DFT results

Compound	Space group	System	experiment	Theory	Remark	Result
La2Cu3Ga4Sn	P-4m2	-	-	r2SCAN meta-GGA	-	lanthanum 5d density of states at the Fermi energy per eV per lanthanum atom 0.67; lanthanum 4f density of states at the Fermi energy per eV per lanthanum atom 0.080; copper 3d density of states at the Fermi energy per eV per copper atom 0.11; gallium 4s density of states at the Fermi energy per eV per gallium atom 0.034; gallium 4p density of states at the Fermi energy per eV per gallium atom 0.31; tin 5s density of states at the Fermi energy per eV per tin atom 0.027
tetragonal yttrium tantalate	I4₁/a	Zr(Y), in the growth that favours it most	-	r2SCAN with HSE06 band edges	-	formation energy with the Fermi level at midgap -0.83 eV
NaLiCoO₃	C2/c	-	-	r2SCAN meta-GGA	-	average spin moment ms per Co site including the moments it induces 2.95 Bohr magnetons
BaMgS2O8	R-3	-	-	DFT (PBEsol)	-	static relative permittivity 8
SrAgSF	P4/nmm	Ag(Sr)	-	r2SCAN with HSE06 band edges	The perfect crystal gains by a distortion that a defect or a carrier set off in another calculation, so it is probably unstable at 0 K, and these numbers are for the undistorted form	(0/1−) thermodynamic transition level above the valence band edge 0.05 eV; (0/1−) thermodynamic transition level below the conduction band edge 2.27 eV
SmMoO₄F	P2₁/c	-	-	r2SCAN meta-GGA	-	mass density 5.30 g/cm³; signed distance to the hull of all other phases (positive above) 1 meV per atom
Pnma Co2Si(001) on R-3m B(01-12), fit 2	-	-	-	r2SCAN+rVV10	-	shortest film–substrate distance 1.90 angstrom; interface dipole potential step ΔV 0.161 eV
Y₃Ir₃Si₂	Pnma	193Ir Mössbauer spectrum	-	r2SCAN meta-GGA	-	average Mössbauer isomer shift (IS) referenced to iridium metal 1.10 mm/s
YCr₃O₉	P1	-	-	r2SCAN+U	-	hull distance 114 meV per atom; mass density 3.77 g/cm³
Ca₂Pt	Fm3̄m	-	-	r2SCAN meta-GGA	-	average Bader charge of Ca 1.27 e; average Bader charge of Pt -2.55 e
Nb4AlC3	P63/mmc	(0001) surface, ending in Al over Nb	-	r2SCAN meta-GGA	-	workfunction 4.3 eV
PtRhSe₄	C2/m	-	-	r2SCAN+rVV10	-	platinum 5d density of states at the Fermi energy per eV per platinum atom 0.10; rhodium 4d density of states at the Fermi energy per eV per rhodium atom 0.31; selenium 4p density of states at the Fermi energy per eV per selenium atom 0.24
TaMn₂S₆	C2/m	sheet, 1 layer	-	HSE06 hybrid DFT	doubtful: it includes the strain energy of another functional's geometry	formation energy per atom -0.7 eV per atom
ScTiPd6	P4/mmm	-	-	r2SCAN meta-GGA	-	stiffness coefficient c11 243 GPa; stiffness coefficient c12 149 GPa; stiffness coefficient c13 141 GPa; stiffness coefficient c33 246 GPa; stiffness coefficient c44 104 GPa; stiffness coefficient c66 106 GPa
full-Heusler Ru₂TiSi	-	-	-	HSE06+SOC	-	carrier concentration n = p in the undoped material at 600 K 4e+16 per cm³; carrier concentration n = p in the undoped material at 900 K 8.1e+17 per cm³
PbSc₂Se₄	P2/m	-	PbSc2Se4 (orthorhombic): density = 5.9808 g/cm³ (calculated from lattice parameters, X-ray diffraction)	HSE06 hybrid DFT	-	computed Eg^dir 2.03 eV; mass density 5.42 g/cm³
Mg3SeS2	P-3m1	(01-11) surface	-	r2SCAN+rVV10	-	surface energy γ 0.8 J m-2
InGaAlSb₃	Imm2	-	-	PET-OMAD-S+D3(BJ) (machine-learned potential)	-	formation energy per atom 0.0 eV per atom
CrMn	Pm3̄m	-	-	r2SCAN meta-GGA	-	modulus of elasticity in shear 61 GPa; Young modulus 147 GPa
Hf2InB2	Cmmm	-	-	r2SCAN meta-GGA	-	lightness (L*) 76; redness (a*) -2; CIELAB b* (+ yellow, − blue) -2; chroma (C*ab) 3
Tl₃AgH₄	Imm2	-	-	DFT (PBEsol)	-	formation energy per atom 0.3 eV per atom
Na3EuF6	R-3	-	-	HSE06 hybrid DFT	-	computed electronic band gap 5.2 eV
Al₂CrS₄	I4̄	-	-	r2SCAN meta-GGA	-	Al 3p electron count per atom (filled states) 1.6; Cr 3d electron count per atom (filled states) 4.7; occupied Cr 3d band center relative to the valence band maximum -1.27 eV; S 3p electron count per atom (filled states) 4.8; occupied S 3p band center relative to the valence band maximum -3.10 eV
TiPtCu4	F-43m	-	-	r2SCAN meta-GGA	-	dNN(Cu–Cu) 2.37 angstrom; shortest Pt–Cu distance 2.79 angstrom; shortest Ti–Cu distance 2.79 angstrom
Cu3VSe4	P-43m	Si on V's site	-	r2SCAN with HSE06 band edges	further charges may be stable	(0/1−) thermodynamic transition level above the valence band edge 0.32 eV; (0/1−) thermodynamic transition level below the conduction band edge 1.41 eV
hexagonal tungsten disilicide	-	Hᵢ, in the growth that favours it most	-	r2SCAN with HSE06 band edges	-	formation energy at the VBM for charge state +1 2.61 eV; formation energy at the VBM for charge state 0 3.05 eV
Ba₃Si₄P₆	P2₁/m	O(P), site 4f at 0.29 0.0 0.18, in the growth that favours it most	-	r2SCAN with HSE06 band edges	-	formation energy at the VBM for charge state +1 0.36 eV; formation energy at the VBM for charge state 0 1.43 eV; formation energy at the VBM for charge state -1 3.03 eV
BaAg₂SnSe₂S₂	C2	-	-	HSE06+SOC	-	undoped Seebeck coefficient at 600 K in the density-of-states scattering model -407 μV/K; undoped Seebeck coefficient at 900 K in the density-of-states scattering model -248 μV/K
CdSn₂	R3̄m	-	-	r2SCAN+rVV10	-	V/N 39 A^3/atom
Ba₂AgAlS₄	P2₁/c	-	-	r2SCAN+rVV10	-	rms displacement of Ag along the a axis at 298 K 0.123 angstrom; b-axis RMS displacement of Ag at 298 K 0.169 angstrom; Ag c-axis RMS displacement at 298 K 0.124 angstrom; rms displacement of Ba along the a axis at 298 K 0.092 angstrom; b-axis RMS displacement of Ba at 298 K 0.138 angstrom; Ba c-axis RMS displacement at 298 K 0.104 angstrom
KCO₂N₆	P1̄	-	-	r2SCAN+SOC	-	energy separation of the spin-split valence bands 0.00 meV; α (VB spin splitting) 0.00 eV Å; SOC-induced conduction-band spin splitting 0.00 meV; linear spin-splitting coefficient of the conduction band 0.00 eV Å
RbTlSbF5	Cmcm	-	-	HSE06 hybrid DFT	-	computed Eg^dir 5.40 eV; computed energy gap including spin-orbit interaction 5.22 eV; computed spin-orbit-corrected direct band-gap energy 5.22 eV